Simulation summary

MnNiO2 (Cmmm, No. 65), under 4 GPa pressure; DFT-PBEsol; lattice parameter b: 8.288 Å; unit cell dimension c: 2.977 Å; mass per unit volume: 6.587 g/cm3; relative change in volume ΔV/V_0: -2.333 %